SrMn3HfN5 (Cmcm) by r2SCAN → cell volume 513.2 Å³, number of formula units Z 4
tetragonal intermetallic BaMg2CoGa (#123) by r2SCAN → cell volume (Z = 1) 118.7 Å³, volume per atom 23.73 Å³
trigonal In2AsSb (#156) by PBEsol → volume of the unit cell (4 atoms) 125.5 Å³
orthorhombic rubidium thorium selenide (RbTh2Se6) (#71) by r2SCAN → volume of the unit cell 541.3 Å³, number of atoms in the cell 18
scheelite-type SmVO4 by r2SCAN → unit cell volume (Z = 4) 298.8 Å³
tetragonal Si3Sn (#115) by r2SCAN → unit cell volume 93.72 Å³, number of formula units Z 1
monoclinic indium titanium tin oxide (In3Ti2SnO6) (#12) by r2SCAN → unit cell volume 350.3 Å³, number of atoms in the cell 24, volume per atom 14.60 Å³
orthorhombic potassium gadolinium chloride (K2GdCl5) (#62) by r2SCAN+rVV10 → unit cell volume 838.7 Å³, number of formula units Z 4, volume per atom 26.21 Å³